Calculated properties

| Formula | Space group | Case | Method | Result |
|---|---|---|---|---|
| IrPtNi3Al5 | P4mm | - | SevenNet-l3i5 (machine-learned potential) | lowest ω_opt(Γ) (< 0 if imaginary) 29.79 cm-1 |
| B2NAs | - | 2D form | r²SCAN | lowest ω_opt(Γ) (< 0 if imaginary) 170.5 cm-1 |
| NaAlS2 | R-3m | cell parameters taken from AgAlS2 | r²SCAN | lowest ω_opt(Γ) (< 0 if imaginary) -156.2 cm-1; ⟨ε∞⟩ 4.742; n∞ (orientational average) 2.178; extraordinary minus ordinary refractive index -0.192 |
| EuAg2Zn2 | I4/mmm | cell parameters taken from CaAg2Zn2 | GGA-PBEsol | lowest ω_opt(Γ) (< 0 if imaginary) 91.97 cm-1 |